[r2SCAN+D4] Co2Al5 in P63/mmc: magnetic moment per formula unit = 0.00 μB
[PBEsol] KBa₃Ir₂Ta₂O₁₂ in Pn3̄m, cubic: magnetic moment = 0.00 μB per formula unit